Computed values

TiNiPd2 (F222) by PET-OMat-S (machine-learned potential) -> volume of the conventional unit cell (Z = 4) 225.4 Å³
Al4AsPN2 (P-42m) by vdW-DF-cx -> volume of the conventional unit cell (Z = 1) 124.4 Å³